Simulation summary

monolayer α-In2Se3 (tetrahedral In down)/Mo(110)
functional: r²SCAN+rVV10
remark: the sheet didn't stay whole
unrelaxed work of adhesion: 5.141 J/m^2
monolayer–substrate separation: 1.944 angstrom
work function Φ of the contact: 4.677 eV
vacuum level with the sheet relative to that without it: 0.930 eV